DFT results

Calculations on Fm-3m NbN(100) on I-42m Zr3GeO8(001) with r²SCAN+rVV10 yield a shortest film–substrate distance of 1.93 Å and an interface dipole Δ of -1.70 eV. With DFT (r2SCAN), we obtain for YMnSb3 (Pbcm, no. 57) an atomic volume of 24 Å3/atom.